Simulation summary

r2SCAN with HSE06 band edges run on magnesium arsenide (Ia-3, No. 206), C(As) center, Wyckoff site 8a, x = 0, y = 0, z = 0 (remark: further charges may be stable) finished: unpaired-electron count n_unp at a net charge of 0 = 1, unpaired-electron count n_unp at a net charge of -1 = 0.00
r2SCAN+rVV10 run on Ag2Cu2O2(SeO3) (P-1) finished: largest atomic magnetic moment = 0.40 μ_B, spontaneous magnetization = 0.00 T, magnetic energy difference ΔE = E_other − E_FM (lowest-energy other order) = -6 meV per magnetic atom
r²SCAN run on Cd2LaPd (Cmcm, No. 63) finished: average partial charge on lanthanum by Bader partitioning = 1.45 e, average partial charge on palladium by Bader partitioning = -0.97 e, average partial charge on cadmium by Bader partitioning = -0.24 e
r2SCAN+rVV10 run on K4ZnSe3 (P21/m), (10-1) surface finished: surface energy σ = 0.29 J m-2
r²SCAN run on CuV3 (Cmmm, No. 65) finished: elastic stiffness C11 = 250 GPa, elastic stiffness C12 = 167 GPa, elastic stiffness C13 = 142 GPa, elastic stiffness C22 = 263 GPa, elastic stiffness C23 = 119 GPa, elastic stiffness C33 = 297 GPa
r²SCAN run on Pd6GaAl2 (P42/mnm) finished: 450 nm reflectance = 51 %, 550 nm reflectance = 55 %, 633 nm reflectance = 60 %, 650 nm reflectance = 62 %
PBEsol run on CdNaS4SnTl (I-4, No. 82) finished: static dielectric constant = 17.7
HSE06 + spin-orbit coupling run on BaNpO4(OH)·H2O (P-1), electrons (remark: The electrons are so heavy that they may hop rather than move in bands, which the calculation assumes) finished: Seebeck coefficient α for a doping density of 1e+18/cm³ at 900 K = -820 μV K⁻¹, Seebeck coefficient α for a doping density of 1e+19/cm³ at 900 K = -622 μV K⁻¹, Seebeck coefficient α for a doping density of 1e+20/cm³ at 900 K = -423 μV K⁻¹, Seebeck coefficient α for a doping density of 1e+21/cm³ at 900 K = -222 μV K⁻¹
r²SCAN run on Ca3IrN3 (Cmcm, No. 63), absolute temperature 600 K finished: lattice thermal conductivity along the a axis within a single 100 nm grain = 2.0 W/(m·K), lattice thermal conductivity κ_L of an individual 100 nm crystallite along the b axis = 1.9 W/(m·K), κ_L along c in a single 100 nm grain = 2.6 W/(m·K)
r2SCAN+rVV10 run on InSnAsSe (P3m1) finished: shear modulus = 18.3 GPa, Young modulus = 45.8 GPa, Poisson ratio (ν) = 0.25, density = 5.52 g/cc, B = 25.3 GPa, elastic anisotropy (universal index) = 2.5
r²SCAN run on CaNi4Y (F-43m, No. 216) finished: spontaneous magnetization = 0.041 T, spin polarization at the Fermi level = -28 %
PBEsol run on CoNi2Si3Zr3 (P-62m, No. 189) finished: lowest q = 0 optical phonon frequency ν_opt (minus sign if imaginary) = 151.1 cm-1, phonon-limited basal-plane resistivity at room temperature = 120.7 μΩ·cm, phonon contribution to the c-axis resistivity at room temperature = 118.2 μΩ·cm, λ_e-ph = 0.574, mean free path of electrons at room temperature = 2.837 nm
r²SCAN run on MnS8V3 (P63mc, No. 186), absolute temperature 300 K finished: percentage ratio of third-order to harmonic forces under classical thermal sampling = 18, 100 × τ_4ph⁻¹/τ_total⁻¹ for heat-carrying modes = 5, percent of lattice heat conduction due to interband phonon tunneling = 6
mBEEF run on L12 In3U finished: net magnetization = 0.00 μB/atom
MACE-MPA-0 (machine-learned potential) run on PdTa4 (Fmmm, No. 69) (remark: without LO-TO splitting) finished: highest Γ-point phonon frequency = 140 cm-1
r²SCAN run on Ba4Mg3In (P4/mmm) finished: ε_2 at 3 eV excluding the intraband (Drude) term = 6.6, ε_2 at 5 eV excluding the intraband (Drude) term = 2.5